Simulation summary

According to EAM (force field), FeCoPt2 in Pmmm has a Hill-averaged shear modulus GH of 61.55 GPa, an isotropic Young's modulus in the Voigt–Reuss–Hill (VRH) scheme of 169.2 GPa, a Poisson's ratio νH in the Hill approximation of 0.374, a polycrystalline longitudinal elastic wave velocity vl of 4.333 km s⁻¹, a vt (polycrystal) of 1.942 km s⁻¹ and a Debye temperature from elastic constants of 278.5 K.

According to WC, K2PdH6 in #225 has a Hill-averaged shear modulus GH of 9.26 GPa, an isotropic Young's modulus in the Voigt–Reuss–Hill (VRH) scheme of 23.19 GPa, an elastic stiffness constant C11 of 27.86 GPa, an elastic stiffness constant C12 of 9.50 GPa and an elastic stiffness constant C44 of 9.31 GPa.

According to PET-MAD-S 1.6 (machine-learned potential), K2InCl5 in #5 has a Hill-averaged shear modulus GH of 3.41 GPa, an isotropic Young's modulus in the Voigt–Reuss–Hill (VRH) scheme of 9.19 GPa, a Poisson's ratio νH in the Hill approximation of 0.346, a polycrystalline longitudinal elastic wave velocity vl of 2.554 km s⁻¹, a vt (polycrystal) of 1.239 km s⁻¹ and a Debye temperature from elastic constants of 127.3 K.

According to PET-OMat-S (machine-learned potential), MgLaAu2Zn2 in #164 has a Hill-averaged shear modulus GH of 24.82 GPa, an isotropic Young's modulus in the Voigt–Reuss–Hill (VRH) scheme of 66.87 GPa, an elastic stiffness constant C11 of 127.2 GPa, an elastic stiffness constant C12 of 72.76 GPa, an elastic stiffness constant C13 of 48.61 GPa and an elastic stiffness constant C33 of 86.23 GPa.

According to GGA-PBEsol, Mg2TaN3 in #36 has a Hill-averaged shear modulus GH of 47.97 GPa, an isotropic Young's modulus in the Voigt–Reuss–Hill (VRH) scheme of 127.4 GPa, a Poisson's ratio νH in the Hill approximation of 0.328, a polycrystalline longitudinal elastic wave velocity vl of 5.715 km s⁻¹ and a vt (polycrystal) of 2.893 km s⁻¹.

According to GGA-PBEsol, cadmium polonide in #216 has a Hill-averaged shear modulus GH of 11.24 GPa, an isotropic Young's modulus in the Voigt–Reuss–Hill (VRH) scheme of 30.54 GPa, an elastic stiffness constant C11 of 44.80 GPa, an elastic stiffness constant C12 of 31.47 GPa, an elastic stiffness constant C44 of 15.95 GPa and a Poisson's ratio νH in the Hill approximation of 0.358.

At the SevenNet-0 (machine-learned potential) level, Sc4Ag2CuAl in #166 shows a Hill-averaged shear modulus GH of 13.30 GPa, an isotropic Young's modulus in the Voigt–Reuss–Hill (VRH) scheme of 37.74 GPa, an elastic stiffness constant C11 of 100.0 GPa, an elastic stiffness constant C12 of 69.40 GPa, an elastic stiffness constant C13 of 61.92 GPa and an elastic stiffness constant C33 of 111.2 GPa.

According to PET-OMat-S (machine-learned potential), ScNiCuZn in #216 has a Hill-averaged shear modulus GH of 27.61 GPa, an isotropic Young's modulus in the Voigt–Reuss–Hill (VRH) scheme of 76.51 GPa, an elastic stiffness constant C11 of 128.5 GPa, an elastic stiffness constant C12 of 103.1 GPa, an elastic stiffness constant C44 of 46.12 GPa and a Poisson's ratio νH in the Hill approximation of 0.386.